When a vanadium substitutional on Zn in BaLa2ZnS5 (I4/mcm) is calculated with hybrid DFT (HSE06) (remark: further charges may be stable), the E(+2/+1) - E_VBM is 0.31 eV, the E_CBM - E(+2/+1) is 2.02 eV, the E(+1/0) - E_VBM is 1.51 eV and the E_CBM - E(+1/0) is 0.82 eV.